Simulation summary

1. Al3Na4Ge3O12Cl (P-43n, cubic): r2SCAN B/G 2.24, longitudinal speed of sound 5.68 km/s, shear wave velocity 3.00 km/s, average acoustic velocity 3.36 km/s, characteristic Debye temperature Θ 397 K, minimum lattice thermal conductivity 1.0 W m-1 K-1
2. AuPtRhTi (I-4m2, tetragonal): r2SCAN (remark: metallic, and in good metals electrons carry most of the heat) B/G 2.95, longitudinal speed of sound 4.68 km/s, shear wave velocity 2.26 km/s, average acoustic velocity 2.54 km/s, characteristic Debye temperature Θ 305 K, minimum lattice thermal conductivity 0.83 W m-1 K-1
3. MgCoIn5 (P4/mmm): r2SCAN (remark: metallic, and in good metals electrons carry most of the heat) B/G 3.82, longitudinal speed of sound 3.26 km/s, shear wave velocity 1.44 km/s, average acoustic velocity 1.62 km/s, characteristic Debye temperature Θ 173 K, minimum lattice thermal conductivity 0.44 W m-1 K-1
4. SnY2Te (R-3m, rhombohedral): r2SCAN+rVV10 (remark: metallic, and in good metals electrons carry most of the heat) B/G 1.69, longitudinal speed of sound 4.20 km/s, shear wave velocity 2.41 km/s, average acoustic velocity 2.68 km/s, characteristic Debye temperature Θ 257 K, minimum lattice thermal conductivity 0.52 W m-1 K-1
5. La3CoSiS7 (P63): r2SCAN B/G 2.03, longitudinal speed of sound 4.96 km/s, shear wave velocity 2.70 km/s, average acoustic velocity 3.01 km/s, characteristic Debye temperature Θ 319 K, minimum lattice thermal conductivity 0.73 W m-1 K-1
6. In4Rh2YLa (Amm2, orthorhombic): r2SCAN (remark: metallic, and in good metals electrons carry most of the heat) B/G 3.07, longitudinal speed of sound 3.94 km/s, shear wave velocity 1.88 km/s, average acoustic velocity 2.11 km/s, characteristic Debye temperature Θ 223 K, minimum lattice thermal conductivity 0.54 W m-1 K-1
7. RhNiAs6 (C2/m, monoclinic): r2SCAN (remark: metallic, and in good metals electrons carry most of the heat) B/G 1.70, longitudinal speed of sound 5.47 km/s, shear wave velocity 3.14 km/s, average acoustic velocity 3.49 km/s, characteristic Debye temperature Θ 392 K, minimum lattice thermal conductivity 0.93 W m-1 K-1
8. In2AuRh (P4/mmm, tetragonal): r2SCAN (remark: metallic, and in good metals electrons carry most of the heat) B/G 6.42, longitudinal speed of sound 3.55 km/s, shear wave velocity 1.28 km/s, average acoustic velocity 1.45 km/s, characteristic Debye temperature Θ 164 K, minimum lattice thermal conductivity 0.49 W m-1 K-1
9. Y4PTe3 (Cmmm, orthorhombic): r2SCAN+rVV10 (remark: metallic, and in good metals electrons carry most of the heat) B/G 1.71, longitudinal speed of sound 4.64 km/s, shear wave velocity 2.66 km/s, average acoustic velocity 2.95 km/s, characteristic Debye temperature Θ 291 K, minimum lattice thermal conductivity 0.61 W m-1 K-1
10. SrAuP (P-6m2): r2SCAN (remark: metallic, and in good metals electrons carry most of the heat) B/G 1.75, longitudinal speed of sound 4.06 km/s, shear wave velocity 2.31 km/s, average acoustic velocity 2.57 km/s, characteristic Debye temperature Θ 269 K, minimum lattice thermal conductivity 0.60 W m-1 K-1
11. VNbTaO6 (P-31c, trigonal): r2SCAN+U B/G 1.93, longitudinal speed of sound 7.32 km/s, shear wave velocity 4.05 km/s, average acoustic velocity 4.51 km/s, characteristic Debye temperature Θ 601 K, minimum lattice thermal conductivity 1.7 W m-1 K-1
12. BaSr4Fe5O15 (Cmmm): r2SCAN+U (remark: metallic, and in good metals electrons carry most of the heat) B/G 1.61, longitudinal speed of sound 7.16 km/s, shear wave velocity 4.17 km/s, average acoustic velocity 4.63 km/s, characteristic Debye temperature Θ 609 K, minimum lattice thermal conductivity 1.7 W m-1 K-1
13. Ni8ZnP2 (P-1): r2SCAN (remark: metallic, and in good metals electrons carry most of the heat) B/G 3.57, longitudinal speed of sound 5.78 km/s, shear wave velocity 2.61 km/s, average acoustic velocity 2.95 km/s, characteristic Debye temperature Θ 395 K, minimum lattice thermal conductivity 1.2 W m-1 K-1
14. Ga3CuY (I-4m2, tetragonal): r2SCAN (remark: metallic, and in good metals electrons carry most of the heat) B/G 1.80, longitudinal speed of sound 4.92 km/s, shear wave velocity 2.78 km/s, average acoustic velocity 3.09 km/s, characteristic Debye temperature Θ 355 K, minimum lattice thermal conductivity 0.86 W m-1 K-1
15. TaMoIr2 (P4/mmm): r2SCAN (remark: metallic, and in good metals electrons carry most of the heat) B/G 2.09, longitudinal speed of sound 5.34 km/s, shear wave velocity 2.89 km/s, average acoustic velocity 3.22 km/s, characteristic Debye temperature Θ 386 K, minimum lattice thermal conductivity 1.0 W m-1 K-1
16. Zr6MnBi2 (P-62m): r2SCAN (remark: metallic, and in good metals electrons carry most of the heat) B/G 1.93, longitudinal speed of sound 4.50 km/s, shear wave velocity 2.49 km/s, average acoustic velocity 2.77 km/s, characteristic Debye temperature Θ 292 K, minimum lattice thermal conductivity 0.66 W m-1 K-1
17. Y4GeTeS2 (P2/m): r2SCAN (remark: metallic, and in good metals electrons carry most of the heat) B/G 1.58, longitudinal speed of sound 5.21 km/s, shear wave velocity 3.05 km/s, average acoustic velocity 3.38 km/s, characteristic Debye temperature Θ 348 K, minimum lattice thermal conductivity 0.75 W m-1 K-1
18. MgCu3Ba2F14 (P-1, triclinic): r2SCAN B/G 2.57, longitudinal speed of sound 4.59 km/s, shear wave velocity 2.32 km/s, average acoustic velocity 2.60 km/s, characteristic Debye temperature Θ 333 K, minimum lattice thermal conductivity 0.95 W m-1 K-1
19. Rh7Sr2P6 (P-421m, tetragonal): r2SCAN (remark: metallic, and in good metals electrons carry most of the heat) B/G 2.29, longitudinal speed of sound 5.62 km/s, shear wave velocity 2.95 km/s, average acoustic velocity 3.30 km/s, characteristic Debye temperature Θ 383 K, minimum lattice thermal conductivity 0.97 W m-1 K-1
20. In19Pd2La5 (P4/mmm, tetragonal): r2SCAN (remark: metallic, and in good metals electrons carry most of the heat) B/G 1.89, longitudinal speed of sound 3.67 km/s, shear wave velocity 2.04 km/s, average acoustic velocity 2.27 km/s, characteristic Debye temperature Θ 229 K, minimum lattice thermal conductivity 0.49 W m-1 K-1
21. CaICl (calcium chloride iodide) (C2/m, monoclinic): r2SCAN+rVV10 B/G 2.62, longitudinal speed of sound 2.66 km/s, shear wave velocity 1.34 km/s, average acoustic velocity 1.50 km/s, characteristic Debye temperature Θ 138 K, minimum lattice thermal conductivity 0.28 W m-1 K-1
22. Zn2PdHf3 (P4mm, tetragonal): r2SCAN (remark: metallic, and in good metals electrons carry most of the heat) B/G 2.20, longitudinal speed of sound 4.22 km/s, shear wave velocity 2.24 km/s, average acoustic velocity 2.50 km/s, characteristic Debye temperature Θ 285 K, minimum lattice thermal conductivity 0.70 W m-1 K-1
23. Au2RhBa6S (R3, rhombohedral): r2SCAN (remark: metallic, and in good metals electrons carry most of the heat) B/G 2.80, longitudinal speed of sound 2.62 km/s, shear wave velocity 1.29 km/s, average acoustic velocity 1.45 km/s, characteristic Debye temperature Θ 125 K, minimum lattice thermal conductivity 0.24 W m-1 K-1
24. BAsO3 (P21/c, monoclinic): r2SCAN+rVV10 B/G 1.49, longitudinal speed of sound 3.69 km/s, shear wave velocity 2.20 km/s, average acoustic velocity 2.43 km/s, characteristic Debye temperature Θ 312 K, minimum lattice thermal conductivity 0.84 W m-1 K-1